Simulation summary

formula, space group, theory, conduction band edge slope dE_c/dT at room temperature with fixed lattice parameters [meV/K], conduction band edge shift due to zero-point motion in a fixed cell [meV], CBM renormalization at room temperature without thermal expansion [meV]
BaSi7P10, P1, r2SCAN, -0.14, -40, -65